Simulation summary

Zr11Ga5 (Amm2); r²SCAN, from the Fermi surface; mean intraband plasma frequency 1.82 eV
HfTi2Sb (I-4); r²SCAN, from the Fermi surface; mean intraband plasma frequency 1.34 eV
Sr2InN (Cmcm); r²SCAN, from the Fermi surface; mean intraband plasma frequency 2.55 eV
NiP3 (Im-3); r²SCAN, from the Fermi surface; mean intraband plasma frequency 2.67 eV
Pd2In3 (P-3m1); r²SCAN+rVV10, from the Fermi surface; mean intraband plasma frequency 5.82 eV
perovskite NaMoO3; r²SCAN, from the Fermi surface; mean intraband plasma frequency 5.21 eV
YAlC (Cmcm); r²SCAN+rVV10, from the Fermi surface; mean intraband plasma frequency 3.80 eV
Ca5Ga6As2 (R-3m); r²SCAN, from the Fermi surface; mean intraband plasma frequency 1.39 eV
TiGeSb (P4/nmm); r²SCAN, from the Fermi surface; mean intraband plasma frequency 4.04 eV
ScOsB2 (Pnma); r²SCAN, from the Fermi surface; mean intraband plasma frequency 2.03 eV
Ba3SnN (Pm-3m); r²SCAN, from the Fermi surface; mean intraband plasma frequency 2.86 eV
Zr2P3S (P4mm); r²SCAN+rVV10, from the Fermi surface; mean intraband plasma frequency 4.94 eV